Rb3AgMg2Cl9 [P-3m1] / r²SCAN+rVV10 / E_hull: 48 meV atom⁻¹ / cohesive energy per atom: 3.35 eV/atom / N(E_F): 0.16 per eV per atom / γ_bare: 5.9 mJ/(mol K²) / density ρ: 3.21 g/cc
Sr2Rh3Zn [R-3m] / r²SCAN / E_hull: 0.0 meV atom⁻¹ / cohesive energy per atom: 3.92 eV/atom / N(E_F): 0.53 per eV per atom / γ_bare: 7.50 mJ/(mol K²) / density ρ: 7.97 g/cc
LaMg2Pd9 [P4/mmm] / r²SCAN / E_hull: 30 meV atom⁻¹ / cohesive energy per atom: 4.25 eV/atom / N(E_F): 0.80 per eV per atom / γ_bare: 22.7 mJ/(mol K²) / density ρ: 9.69 g/cc
Sc8RhZn2 [C2/m] / r²SCAN / E_hull: 39 meV atom⁻¹ / cohesive energy per atom: 4.02 eV/atom / N(E_F): 0.64 per eV per atom / γ_bare: 16.7 mJ/(mol K²) / density ρ: 4.27 g/cc
V2Ga [Cmcm] / r²SCAN / E_hull: 44 meV atom⁻¹ / cohesive energy per atom: 4.30 eV/atom / N(E_F): 0.66 per eV per atom / γ_bare: 4.65 mJ/(mol K²) / density ρ: 6.93 g/cc
BaCu4As2 [Cmmm] / r²SCAN / E_hull: 18 meV atom⁻¹ / cohesive energy per atom: 3.76 eV/atom / N(E_F): 0.40 per eV per atom / γ_bare: 6.58 mJ/(mol K²) / density ρ: 6.95 g/cc
Hf2Mn3Si4 [P21/c] / r²SCAN / E_hull: 11 meV atom⁻¹ / cohesive energy per atom: 5.15 eV/atom / N(E_F): 0.47 per eV per atom / γ_bare: 9.90 mJ/(mol K²) / density ρ: 8.10 g/cc / E_form (SOC): -0.583 eV/atom
LaPd6Te2 [I4mm] / r²SCAN / E_hull: 95 meV atom⁻¹ / cohesive energy per atom: 4.21 eV/atom / N(E_F): 0.40 per eV per atom / γ_bare: 8.46 mJ/(mol K²) / density ρ: 9.35 g/cc / E_form (SOC): -0.532 eV/atom
HfNiRhZn [F-43m] / r²SCAN / E_hull: 71 meV atom⁻¹ / cohesive energy per atom: 5.08 eV/atom / N(E_F): 0.65 per eV per atom / γ_bare: 6.12 mJ/(mol K²) / density ρ: 11.62 g/cc / E_form (SOC): -0.601 eV/atom
Sc2Pd3Si [P63/mmc] / r²SCAN / E_hull: 80 meV atom⁻¹ / cohesive energy per atom: 5.05 eV/atom / N(E_F): 0.47 per eV per atom / γ_bare: 6.66 mJ/(mol K²) / density ρ: 7.37 g/cc
ScMgPdSn [F-43m] / r²SCAN / E_hull: 95 meV atom⁻¹ / cohesive energy per atom: 3.89 eV/atom / N(E_F): 0.35 per eV per atom / γ_bare: 3.32 mJ/(mol K²) / density ρ: 6.32 g/cc / E_form (SOC): -0.611 eV/atom
Sc9GaAl2 [P4/mmm] / r²SCAN / E_hull: 42 meV atom⁻¹ / cohesive energy per atom: 4.15 eV/atom / N(E_F): 0.72 per eV per atom / γ_bare: 20.4 mJ/(mol K²) / density ρ: 3.38 g/cc
Tm3Pd4Ge4 [Immm] / r²SCAN / E_hull: 0.0 meV atom⁻¹ / N(E_F): 0.55 per eV per atom / γ_bare: 14.3 mJ/(mol K²) / density ρ: 10.19 g/cc
Hf2Pd4ZnAl [P-3m1] / r²SCAN / E_hull: 33 meV atom⁻¹ / cohesive energy per atom: 5.02 eV/atom / N(E_F): 0.58 per eV per atom / γ_bare: 10.96 mJ/(mol K²) / density ρ: 10.83 g/cc / E_form (SOC): -0.747 eV/atom
CoNiP2 [Pmc21] / r²SCAN / E_hull: 90 meV atom⁻¹ / cohesive energy per atom: 4.47 eV/atom / N(E_F): 0.47 per eV per atom / γ_bare: 4.40 mJ/(mol K²) / density ρ: 6.31 g/cc
La4FeSn8 [Pmm2] / r²SCAN / E_hull: 39 meV atom⁻¹ / cohesive energy per atom: 4.21 eV/atom / N(E_F): 0.40 per eV per atom / γ_bare: 12.3 mJ/(mol K²) / density ρ: 7.01 g/cc / E_form (SOC): -0.635 eV/atom
SrCaNiGa [R3m] / r²SCAN+rVV10 / E_hull: 62 meV atom⁻¹ / cohesive energy per atom: 3.31 eV/atom / N(E_F): 0.85 per eV per atom / γ_bare: 8.00 mJ/(mol K²) / density ρ: 3.66 g/cc
Sr2Au6Zn3 [R-3c] / r²SCAN / E_hull: 0.0 meV atom⁻¹ / cohesive energy per atom: 3.19 eV/atom / N(E_F): 0.33 per eV per atom / γ_bare: 8.6 mJ/(mol K²) / density ρ: 11.45 g/cc / E_form (SOC): -0.596 eV/atom
La2AgAl3 [Fmmm] / r²SCAN / E_hull: 42 meV atom⁻¹ / cohesive energy per atom: 4.03 eV/atom / N(E_F): 0.76 per eV per atom / γ_bare: 10.74 mJ/(mol K²) / density ρ: 5.14 g/cc
Zr4Ru3Ir [Pmmm] / r²SCAN / E_hull: 27 meV atom⁻¹ / cohesive energy per atom: 6.85 eV/atom / N(E_F): 0.46 per eV per atom / γ_bare: 8.64 mJ/(mol K²) / density ρ: 10.25 g/cc / E_form (SOC): -0.754 eV/atom
Ba3Pt2 [P-3m1] / r²SCAN / E_hull: 42 meV atom⁻¹ / cohesive energy per atom: 4.24 eV/atom / N(E_F): 0.60 per eV per atom / γ_bare: 7.05 mJ/(mol K²) / density ρ: 7.91 g/cc / E_form (SOC): -0.695 eV/atom
hexagonal W2N3 / r²SCAN+rVV10 / E_hull: 380 meV atom⁻¹ / cohesive energy per atom: 6.48 eV/atom / N(E_F): 0.37 per eV per atom / γ_bare: 4.35 mJ/(mol K²) / density ρ: 12.22 g/cc / E_form (SOC): -0.216 eV/atom
Zr2V3Ir [R-3m] / r²SCAN / E_hull: 0.0 meV atom⁻¹ / cohesive energy per atom: 5.90 eV/atom / N(E_F): 0.43 per eV per atom / γ_bare: 6.06 mJ/(mol K²) / density ρ: 8.84 g/cc / E_form (SOC): -0.481 eV/atom
Mg3Ni [P42/mnm] / r²SCAN / E_hull: 36 meV atom⁻¹ / cohesive energy per atom: 2.50 eV/atom / N(E_F): 0.56 per eV per atom / γ_bare: 5.24 mJ/(mol K²) / density ρ: 2.79 g/cc